compound; space group; case; functional; remark; result
monoclinic silver antimony disulfide; C2/c; S_i; DD-RSH-CAM; further charges may be stable; "(2+/0) level relative to the valence band maximum 0.38 eV; (2+/0) level's depth below the conduction band minimum 1.94 eV; (0/2−) level relative to the valence band maximum 1.76 eV; (0/2−) level's depth below the conduction band minimum 0.56 eV"
chalcopyrite silver thioaluminate; -; V_Al; DFT-HSE06; -; "(2+/1+) level relative to the valence band maximum 0.20 eV; (2+/1+) level's depth below the conduction band minimum 2.96 eV; (1+/0) level relative to the valence band maximum 1.10 eV; (1+/0) level's depth below the conduction band minimum 2.05 eV; (0/2−) level relative to the valence band maximum 1.51 eV; (0/2−) level's depth below the conduction band minimum 1.65 eV"
CsPrS2; R-3m; Cs on Pr's site; r2SCAN+rVV10 with HSE06 band edges; "further charges may be stable; 4f levels left out"; "(1−/2−) level relative to the valence band maximum 1.09 eV; (1−/2−) level's depth below the conduction band minimum 1.91 eV"
melt-quenched amorphous zirconium-aluminum-oxygen (18.2 at.% Zr, 18.2 at.% Al and 63.6 at.% O); -; C_O, site-averaged; DFT-HSE06; "this method failed its lab check; a learned potential made the glass"; "(2+/1+) level relative to the valence band maximum 2.88 eV; (2+/1+) level's depth below the conduction band minimum 2.39 eV; (1+/0) level relative to the valence band maximum 3.13 eV; (1+/0) level's depth below the conduction band minimum 2.14 eV; (0/1−) level relative to the valence band maximum 3.56 eV; (0/1−) level's depth below the conduction band minimum 1.71 eV"
Pb5ZrTi4O15; Cmm2; Bi on Pb's site, site 4e at 0 0.2 -0.01; DFT-HSE06; further charges may be stable; "(1+/0) level relative to the valence band maximum 2.95 eV; (1+/0) level's depth below the conduction band minimum 0.25 eV"
MgBeSi2P4; I-4; Al_Be; r2SCAN with HSE06 band edges; -; "(1+/0) level relative to the valence band maximum 1.93 eV; (1+/0) level's depth below the conduction band minimum 0.05 eV"
YAG (yttrium aluminium garnet); Ia-3d; Ti_Y; DD-RSH-CAM; -; "(1+/0) level relative to the valence band maximum 3.17 eV; (1+/0) level's depth below the conduction band minimum 4.98 eV; (0/1−) level relative to the valence band maximum 6.08 eV; (0/1−) level's depth below the conduction band minimum 2.06 eV"
melt-quenched amorphous Si3N4; -; Br_N, site-averaged; DFT-r2SCAN; "the same calculation in HSE06 failed its lab check in oxides; a learned potential made the glass"; "(2+/1+) level relative to the valence band maximum 1.45 eV; (1+/0) level relative to the valence band maximum 1.29 eV; (0/1−) level relative to the valence band maximum 2.28 eV; (2+/0) level relative to the valence band maximum 1.37 eV"
orthorhombic La2TiO5; -; V_La, crystallographic site 4c, frac. coords. [0.14, 0.25, 0.56]; r2SCAN with HSE06 band edges; further charges may be stable; "(3+/2+) level relative to the valence band maximum 0.21 eV; (3+/2+) level's depth below the conduction band minimum 4.91 eV; (2+/0) level relative to the valence band maximum 1.18 eV; (2+/0) level's depth below the conduction band minimum 3.94 eV; (0/1−) level relative to the valence band maximum 1.23 eV; (0/1−) level's depth below the conduction band minimum 3.89 eV"
melt-quenched amorphous lanthanum-hafnium-oxygen (18.2 at.% La, 18.2 at.% Hf and 63.6 at.% O); -; S_O, site-averaged; DFT-r2SCAN; "the same calculation in HSE06 failed its lab check; a learned potential made the glass"; "(2+/1+) level relative to the valence band maximum 1.85 eV; (1+/0) level relative to the valence band maximum 0.69 eV; (0/1−) level relative to the valence band maximum 3.91 eV; (2+/0) level relative to the valence band maximum 1.27 eV"
tri-α-PbO2-type zinc tantalate; -; Ta_Zn; DD-RSH-CAM; -; "(3+/1+) level relative to the valence band maximum 4.77 eV; (3+/1+) level's depth below the conduction band minimum 0.99 eV"
RbLiHfS3; Cmcm; Li_Hf; DFT-HSE06; further charges may be stable; "(1−/3−) level relative to the valence band maximum 1.21 eV; (1−/3−) level's depth below the conduction band minimum 1.31 eV"